Calculated properties

Within r²SCAN, MgZn3O4 (space group Cm) is found to have a maximum Pockels coefficient r_max of 3.42 pm/V, a max. electro-optic FOM (n³r) of 25.8 pm/V and a maximum n³r/ε with ε along the applied field of 3.00 pm/V.

cubic SnWO4 was studied in r²SCAN, where its maximum Pockels coefficient r_max equals 0.32 pm/V, its max. electro-optic FOM (n³r) equals 2.58 pm/V, its maximum n³r/ε with ε along the applied field equals 0.17 pm/V and its index of refraction equals 2.003.

Within r2SCAN and r2SCAN+rVV10, ZnGa2Te3S (space group P1) is found to have a maximum Pockels coefficient r_max of 6.35 pm/V, a max. electro-optic FOM (n³r) of 155 pm/V and a maximum n³r/ε with ε along the applied field of 13.8 pm/V.

Cu2GaAlTe4 (space group I-4) was studied in r2SCAN and r2SCAN+rVV10, where its maximum Pockels coefficient r_max equals 5.16 pm/V, its max. electro-optic FOM (n³r) equals 163 pm/V and its maximum n³r/ε with ε along the applied field equals 14.0 pm/V.

Within r²SCAN, Sc3GaO6 (space group Cmc2_1) is found to have a maximum Pockels coefficient r_max of 2.84 pm/V, a max. electro-optic FOM (n³r) of 27.2 pm/V and a maximum n³r/ε with ε along the applied field of 1.65 pm/V.